At the PBEsol level, Au2Y3Ge (P4/mmm, #123) shows a lowest optical-branch frequency at the BZ center (negative for an imaginary mode) of 38.57 cm⁻¹, a ρph(300 K) in the ab plane of 54.75 uOhm cm, a phonon contribution to the c-axis resistivity at 300 K of 83.95 uOhm cm, an electron-phonon coupling constant λ of 0.811 and an electron mean free path at 300 K of 3.023 nm.
According to PBEsol, AlZn2LiSe4 (I-4, #82) has a lowest optical-branch frequency at the BZ center (negative for an imaginary mode) of 70.48 cm⁻¹, an average electronic part of the relative permittivity of 6.193, an isotropically averaged refractive index n(λ → ∞) of 2.489 and a linear birefringence (e-ray index minus o-ray index) of -0.005.
At the MACE-MPA-0 (machine-learned potential) level, CrV3 (Immm, #71) shows a lowest optical-branch frequency at the BZ center (negative for an imaginary mode) of 213.5 cm⁻¹.
At the PBEsol level, SnIn2CaO6 (R3, #146) shows a lowest optical-branch frequency at the BZ center (negative for an imaginary mode) of 130.0 cm⁻¹.
At the PBEsol level, AlCd2AgTe4 (I-42m, #121) (at 1.5 GPa) shows a lowest optical-branch frequency at the BZ center (negative for an imaginary mode) of 26.28 cm⁻¹.
According to PBEsol, HgCd4S4Se (R3m, #160) has a lowest optical-branch frequency at the BZ center (negative for an imaginary mode) of 20.35 cm⁻¹, an orientation-averaged phonon thermal conductivity at 300 K of 2.280 W/(m K), a κL (⊥ c, 300 K) of 2.927 W/(m K) and a mean κ_lat of the monoisotopic crystal at T = 300 K of 2.339 W/(m K).
According to PBEsol, Mn2V (I4/mmm, #139) has a lowest optical-branch frequency at the BZ center (negative for an imaginary mode) of 185.6 cm⁻¹.
According to PET-OMat-S (machine-learned potential), CrYF6 (R-3, #148) (-4.5% biaxial strain in the (0001) plane) has a lowest optical-branch frequency at the BZ center (negative for an imaginary mode) of 73.55 cm⁻¹.
According to PET-MAD-S 1.6 (machine-learned potential), Al3AgIr2Zr3 (P-62m, #189) has a lowest optical-branch frequency at the BZ center (negative for an imaginary mode) of 106.3 cm⁻¹.
At the PBEsol level, PbGa2Ni2 (P-3m1, #164) shows a lowest optical-branch frequency at the BZ center (negative for an imaginary mode) of 77.34 cm⁻¹.
At the HSE06 level, BiMgRb (P4/nmm, #129) (-2.25% biaxial strain in the (110) plane) shows a lowest optical-branch frequency at the BZ center (negative for an imaginary mode) of 52.94 cm⁻¹.
According to PBEsol, PtCaGeSi2 (I4mm, #107) has a lowest optical-branch frequency at the BZ center (negative for an imaginary mode) of 98.73 cm⁻¹.